Calculated properties

CuHg2InS4 in Cm, no. 8
functional: PET-MAD-S 1.6 (machine-learned potential)
lowest zone-centre optic mode frequency (negative when imaginary): 23.99 cm-1

C19H20INO3 in P1, no. 1
functional: r²SCAN+rVV10
B_0: 13 GPa

tetragonal InGaP2(100) [zincblende (110)] with an orthorhombic BaTiO3(010) overlayer
functional: r²SCAN+rVV10
work per unit area to separate the interface into two free surfaces: 1.17 J/m^2
closest atomic contact across the interface: 2.21 Å
potential step due to the interface dipole: -1.69 eV

cisplatin (Pt(NH3)2Cl2)
functional: r²SCAN+rVV10 shifted to the HSE06 gap
photon energy at which the direct absorption coefficient reaches 1 μm⁻¹: 4.58 eV
theoretical energy difference ΔE (absorption onset minus band gap): 1.41 eV
photon energy at which the direct absorption coefficient reaches 10 μm⁻¹: 5.08 eV
589 nm absorption coefficient due to k-conserving transitions: 0.00 per μm
theoretical maximum power conversion efficiency of a 0.5 μm thick solar cell from direct absorption: 0.2 %